DFT results

| Formula | Space group | Method | Remark | Result |
|---|---|---|---|---|
| pyrite-type zinc diselenide | - | r2SCANh | - | calculated least direct gap 1.98 eV; density 5.94 g/cm³; energy above competing phases 133 meV/atom |
| C₆H₈B₂O₄ | #2 | HSE06 | - | calculated least direct gap 4.19 eV; calculated band gap with spin-orbit coupling 4.00 eV |
| Mg4Te3S | Pmm2 | HSE06 | - | calculated least direct gap 2.74 eV; calculated band gap with spin-orbit coupling 2.55 eV; calculated least direct gap with spin-orbit coupling 2.55 eV |
| NiAs-type vanadium monotelluride | - | HSE06 | - | calculated least direct gap 1.05 eV; calculated band gap with spin-orbit coupling 0.94 eV |
| FeTe₂O₅Br | #14 | HSE06+D3 | D3 may have made this false | calculated least direct gap 2.95 eV |
| Li₃TlZn₄F₁₂ (lithium thallium zinc fluoride) | #204 | r2SCAN | - | calculated least direct gap 5.21 eV; calculated band gap with spin-orbit coupling 4.77 eV |
| LaCuTe2 | P2/m | HSE06 | - | calculated least direct gap 1.37 eV; calculated band gap with spin-orbit coupling 0.72 eV |
| Zn₂Ti₅O₁₂ (zinc titanium oxide) | #148 | r2SCANh | - | calculated least direct gap 3.99 eV; density 4.83 g/cm³ |
| Zn2TeS | P-4m2 | HSE06 | - | calculated least direct gap 1.93 eV |
| CsBC3ClF9 | P213 | HSE06 | - | calculated least direct gap 8.40 eV; calculated band gap with spin-orbit coupling 8.37 eV |
| Mn₆O₇F₅ | #1 | HSE06 | - | calculated least direct gap 2.17 eV |
| MnV₅O₁₂ (manganese vanadium oxide) | #5 | r2SCAN+U | - | calculated least direct gap 0.47 eV |